Ge5STe4 (Imm2) was studied in DFT-PBEsol, where its unit cell volume equals 500.3 Å³ and its number of formula units Z equals 2.
Within r2SCAN+rVV10, Fr4CrS4 (P42/nmc) is found to have a unit cell volume of 668.9 Å³ and a number of atoms in the cell of 18.
MnCu (P4/mmm) was studied in DFT-r2SCAN, where its volume of the unit cell (2 atoms) equals 25.88 Å³.
InBiTe2 (R-3m) was studied in PET-OMAD-S+D3(BJ) (machine-learned potential), where its cell volume (hexagonal axes, 12 atoms) equals 359.5 Å³.